trigonal PtAl3O6H2 in P-3m1 by r2SCAN meta-GGA -> volume of the unit cell (12 atoms) 102.4 Å³
orthorhombic TaWAu8 in Cmmm by HSE03 -> volume of the unit cell 344.8 Å³, number of atoms in the cell 20
monoclinic Li3Ce2YSe6 in C2/m by r2SCAN meta-GGA -> volume of the unit cell 594.0 Å³, number of formula units Z 2
monoclinic BiSb3Se2Te4 in Cm by MACE-MPA-0+D3(BJ) (machine-learned potential) -> volume of the unit cell (Z = 2) 609.6 Å³
trigonal InAlBAs3 in P3m1 by DFT-LDA -> volume of the unit cell (6 atoms) 125.4 Å³
tetragonal InAlP2 in I-42d by B1WC -> volume of the unit cell 358.9 Å³, number of formula units Z 4
Cu2Ga3Al in P-4m2 by r2SCAN meta-GGA -> volume of the unit cell 94.26 Å³, number of atoms in the cell 6
CdInSbS in R3m by vdW-DF2 -> volume of the unit cell (hexagonal axes, 12 atoms) 409.8 Å³
tetragonal NbV3Au4 in I4/mmm by HSE06 hybrid DFT -> volume of the unit cell (Z = 2) 271.3 Å³
tetragonal B5N4As in I-4m2 by r2SCAN meta-GGA -> volume of the unit cell (20 atoms) 144.2 Å³
orthorhombic Co2Ni2HfZrSi4 in C222 by MACE-MPA-0 (machine-learned potential) -> volume of the unit cell 271.9 Å³, number of formula units Z 2
Sn2SSe in R-3m by PET-OMat-S (machine-learned potential) -> volume of the unit cell (hexagonal axes) 632.4 Å³, number of atoms in the cell 24